C14H26N4O8S in P1 by r2SCAN+rVV10 → enthalpy of formation -0.4 eV per atom
Cr2Co3 in I4/mmm by DFT-r2SCAN (remark: doubtful) → enthalpy of formation 0.3 eV per atom
beta-CdTeO3 in Pnma by DFT-r2SCAN → enthalpy of formation -1.3 eV per atom [measured: CdTeO3 (phase not stated): formation enthalpy -645.6 kJ/mol (crystalline)]
NaBaAlS3 in Pnma by DFT-r2SCAN → enthalpy of formation -1.8 eV per atom
orthorhombic lithium indium sulfide by DFT-r2SCAN → enthalpy of formation -1.1 eV per atom
AlCa₄N in Cmcm, No. 63 by r2SCAN+rVV10 → enthalpy of formation -0.6 eV per atom
TcHf₇Mg₁₆O₃₂ in C2/m, No. 12 by HSEsol → enthalpy of formation -3.0 eV per atom
NbHf₂Te₆ in P3̄1m, No. 162 by r2SCAN+D3(BJ) → enthalpy of formation -0.8 eV per atom
ZrInAl2 in P4/mmm by optB88-vdW → enthalpy of formation -0.3 eV per atom
ZrSnNa₂Te₄ in P2/m, No. 10 by OFR2 → enthalpy of formation -0.8 eV per atom
C22H14N2 in P-1 by r2SCAN+rVV10 → enthalpy of formation 0.2 eV per atom
Co₃YSi in P4/nmm, No. 129 by DFT-r2SCAN → enthalpy of formation -0.4 eV per atom
AcSm₂Cs₃Se₆ in C2/m, No. 12 by r2SCAN+rVV10 → enthalpy of formation -2.1 eV per atom
Tl2PuO2Cl4 in C2/m by r2SCAN+rVV10 → enthalpy of formation -1.8 eV per atom
Y4Ir7Ge6 in Im-3m by DFT-r2SCAN → enthalpy of formation -0.9 eV per atom
Bi₃AlK₆ in P2₁/m, No. 11 by r2SCAN+rVV10 → enthalpy of formation -0.5 eV per atom
MnIr2Al4 in R-3m by DFT-r2SCAN → enthalpy of formation -0.9 eV per atom
SnInPd₄ in Pmc2₁, No. 26 by DFT-r2SCAN → enthalpy of formation -0.6 eV per atom
Ga₃BiTe₆ in R3m, No. 160 by DFT (LDA) (remark: doubtful: it includes the strain energy of another functional's geometry) → enthalpy of formation -0.2 eV per atom
In₂TlMo₃Hf₆ in Cmmm, No. 65 by DFT-PBEsol → enthalpy of formation -0.2 eV per atom
Al₄AuLa in Cmcm, No. 63 by DFT-r2SCAN → enthalpy of formation -0.5 eV per atom
NbAsS₅ in P1̄, No. 2 by r2SCAN+rVV10 → enthalpy of formation -0.6 eV per atom
Nd5ThSb6 in C2/m by r2SCAN+rVV10 → enthalpy of formation -1.4 eV per atom
Ti3Pd4Sn in Pmma by DFT-r2SCAN → enthalpy of formation -0.5 eV per atom